We ran HSE06 on Hg3HfSe2F6 (P-3m1) and found that its theoretical E_gap is 4.43 eV. We ran r2SCAN on CoIrGaAl (P4mm) and found that its Ga 4p electron count per atom (filled states) is 2.3, its E_F-referenced center of mass of the occupied Ga 4p partial DOS is -4.94 eV, its Al 3p electron count per atom (filled states) is 2.2 and its E_F-referenced center of mass of the occupied Al 3p partial DOS is -4.87 eV. We ran r2SCAN+U on Co2(TeO3)F2 (Pnma) and found that its bulk modulus B_0 is 81 GPa. We ran r2SCAN+U on BaMn(PO4)ClF (P21/c) and found that its net magnetic moment μ is 0.00 Bohr magnetons per atom. We ran r2SCAN on YPtSn (Pnma) and found that its Y 4d electron count per atom (filled states) is 2.0, its E_F-referenced center of mass of the occupied Y 4d partial DOS is -2.59 eV, its Pt 5d electron count per atom (filled states) is 9.0, its E_F-referenced center of mass of the occupied Pt 5d partial DOS is -3.60 eV, its Sn 5s electron count per atom (filled states) is 1.3 and its E_F-referenced center of mass of the occupied Sn 5s partial DOS is -8.06 eV. We ran r2SCAN on Sr7H12At2 (P-6) and found that its H 1s electron count per atom (filled states) is 1.7, its occupied H 1s band centre relative to the VBM is -1.29 eV, its At 6p electron count per atom (filled states) is 5.7 and its occupied At 6p band centre relative to the VBM is -2.09 eV. We ran r2SCAN on ordered Sc0.25Al0.75N (Amm2) and found that its lowest ω_opt(Γ) (< 0 if imaginary) is 180.1 1/cm, its mean κ_lat (T = 300 K) is 86.21 W/mK and its average lattice thermal conductivity of the isotopically pure crystal at 300 K is 86.28 W/mK. We ran r2SCAN on Cu6Zn2Sn (C2/m) and found that its ω_p is 7.79 eV, its r.m.s. Fermi speed is 11.1 ×10⁵ m/s, its product of resistivity and mean free path is 9.21 ×10⁻¹⁶ Ω m², its minimum plasma energy ħω_p is 7.43 eV, its maximum plasma energy ħω_p is 8.07 eV and its electrical resistivity times electron mean free path (ρ·λ) for transport along the best axis is 8.77 ×10⁻¹⁶ Ω m². We ran r2SCAN on LaHfRh2 (P4/mmm) and found that its ω_p is 4.49 eV, its r.m.s. Fermi speed is 4.33 ×10⁵ m/s, its product of resistivity and mean free path is 11.5 ×10⁻¹⁶ Ω m², its minimum plasma energy ħω_p is 4.43 eV, its maximum plasma energy ħω_p is 4.61 eV and its electrical resistivity times electron mean free path (ρ·λ) for transport along the best axis is 10.9 ×10⁻¹⁶ Ω m². We ran r2SCAN on MgPd5P2 (Immm) and found that its bulk modulus B_0 is 127 GPa. When Na2UI6 (R-3) is calculated with r2SCAN+rVV10, the U–I nearest-neighbor distance is 3.02 Å and the Na–I nearest-neighbor distance is 3.17 Å. We ran r2SCAN+rVV10 on Cr(110) deposited on rock salt-structured VC(110) and found that its separation between the metal and substrate slabs is 1.47 Å. When InCrO3 (R-3) (at 600 K) is calculated with r2SCAN+U, the phonon frequency below which 50% of the heat is carried is 69 1/cm and the phonon frequency below which 90% of the heat is carried is 183 1/cm. When MoFe2Ni (P4/mmm) is calculated with r2SCAN, the reflectance at 450 nm is 68 %, the reflectance at 550 nm is 65 %, the reflectance at 633 nm is 66 % and the reflectance at 650 nm is 65 %. We ran r2SCAN on La4PtAg (F-43m) and found that its theoretical E_gap is 0.00 eV. When Ti2NiRuSb2 (I-42d) is calculated with HSE06 with spin–orbit coupling, the intrinsic conductivity normalised by the relaxation time τ at 600 K is 0.0046 ×10¹⁸ per Ω m s and the intrinsic conductivity normalised by the relaxation time τ at 900 K is 0.11 ×10¹⁸ per Ω m s. We ran r2SCAN+U+rVV10 on Rb3Cu2VCl9 (P-3m1) and found that its DOS(E_F) is 0.16 per eV per atom. When the La_Zr defect in amorphous Zr18.18Al18.18O63.64 (at.%) (mean value for the sites sampled) is calculated with r2SCAN (remark: the same calculation in HSE06 failed its lab check; a learned potential made the glass), the ε(0/-) − E_v is 0.49 eV. We ran HSE06 with spin–orbit coupling on hole-type charge carriers in α-GeTe and found that its S (600 K, doping 1e+18 cm⁻³) is 542 μV K⁻¹, its S (600 K, doping 1e+19 cm⁻³) is 369 μV K⁻¹, its S (600 K, doping 1e+20 cm⁻³) is 188 μV K⁻¹ and its S (600 K, doping 1e+21 cm⁻³) is 67 μV K⁻¹. We ran r2SCAN on Ca2Si5N8 (P21) and found that its elastic constant C46 is -3.4 GPa. When C8H9N3O (P-1) is calculated with r2SCAN+rVV10, the electron density-of-states effective mass is 4.5 m0, the effective density of states at the conduction band edge at 300 K is 2.4e+20 cm^-3, the energy separation to the next conduction band is 0.26 eV, the m_h is 14 m0, the hole density-of-states effective mass is 13 m0 and the valence-band effective DOS at 300 K is 1.1e+21 cm^-3. When ZrMoGe (Pnma) is calculated with r2SCAN, the pressure derivative of the highest mode frequency is 2.9 cm-1/GPa, the Gruneisen parameter of the highest phonon mode is 1.74, the min. Grüneisen γ (modes ≥ 50 cm-1) is 1.1 and the bulk modulus (K) is 178 GPa. We ran r2SCAN on NbS (P-6m2) and found that its ħΩ_p is 6.1 eV, its rms Fermi velocity is 0.59 ×10⁶ m/s, its ħω_ln is 24 meV, its Allen–Dynes root-mean-square phonon frequency ω_2 is 28 meV, its λ⟨(ħω)²⟩ is 480 meV² and its phonon energy ħω where cumulative λ(ω) reaches λ/2 is 21 meV. When F-43m BeS(100) on F-43m BAs(100), fit 3 is calculated with r2SCAN+rVV10 (remark: this method missed its lab check), the valence-band offset (BeS minus BAs) is -1.60 eV and the conduction-band offset (BeS minus BAs) is 0.66 eV.